* Lu$_2$ZnS$_4$ in Pnma: r2SCAN meta-GGA occupation n_5d per Lu atom 1.8, occupation n_4f per Lu atom 14, Lu 4f-band center vs. VBM (occupied states) -3.93 eV, occupation n_3d per Zn atom 10, Zn 3d-band center vs. VBM (occupied states) -6.09 eV, occupation n_3p per S atom 4.9
* Al$_4$CO$_4$ in Cmc2$_1$, V$_\text{Al}$ defect, crystallographic site 8b, atomic coordinates (0.23, 0.34, 0.79): r2SCAN with HSE06 band edges (remark: further charges may be stable) E$_{ZPL}$ (hole capture, initial charge 0) 2.64 eV, reorganization energy for hole capture by the q = 0 defect 1.46 eV, avg. phonon energy (h⁺ capture at q = 0) 79 meV, lower bound on the Huang–Rhys factor S for hole capture in charge state 0 18.5, ΔE$_b$ (classical, nonradiative hole capture, q = 0) 0.24 eV, luminescence band maximum for radiative capture of a hole by the defect with charge 0 1.18 eV
* Cr$_3$N$_2$ in I4/mmm: r2SCAN meta-GGA ρλ along the worst axis 141 ×10⁻¹⁶ Ω m², degree of transport spin polarisation -49 %
* Sr$_4$Se$_3$S in R$\bar{3}$m, S$_\text{i}$ defect: r2SCAN+rVV10 with HSE06 band edges (remark: further charges may be stable) (0/-2) defect level above the top of the valence band 2.72 eV, (0/-2) defect level below the bottom of the conduction band 0.37 eV
* LiSr3IrO6 in C2/c: r2SCAN meta-GGA high-frequency edge of the phonon DOS 689 cm⁻¹, phonon band centre 295 cm⁻¹, θ$_D$ (from mean phonon frequency) 565 K, largest gap in the vibrational density of states (VDOS) 94 cm⁻¹, zero-point energy correction 54.8 meV/atom, constant-volume specific heat (Cv, 298 K) 0.406 J/(g K)
* B19 TiPt, (001)-oriented surface, terminated by Ti over Pt: r2SCAN meta-GGA μ$_{loc}$ (topmost Ti atoms) 0.45 μB
* Ba$_3$SrN$_2$F$_2$ in Cm: r2SCAN meta-GGA B/G 2.21, longitudinal acoustic velocity 3.95 km/s, v$_t$ 2.10 km/s, Debye-averaged speed of sound 2.34 km/s, T$_{Debye}$ 249 K, minimum phonon thermal conductivity 0.58 W m⁻¹ K⁻¹
* Nb$_4$CN$_3$ in Fmm2: r2SCAN meta-GGA average distance from C to its 6 nearest neighbors 2.235 Å
* CsCd(NO$_2$)$_3$ in R3: r2SCAN meta-GGA total (electronic + ionic) dielectric constant 6
* TiPt$_2$Se$_4$Te$_2$ in P$\bar{3}$m1, [11$\bar{2}$0] axis strained uniaxially by -1%: rVV10 calculated electronic band gap 0.0 eV
* NiTa$_8$C$_4$S$_8$ in R$\bar{3}$m: r2SCAN meta-GGA D$_{calc}$ 9.35 g/cm^3
* Li$_2$BaS$_2$ in P$\bar{3}$m1: DD-RSH-CAM with spin-orbit coupling calculated E$_g$^dir − E$_g$ (DD-RSH-CAM) 0.37 eV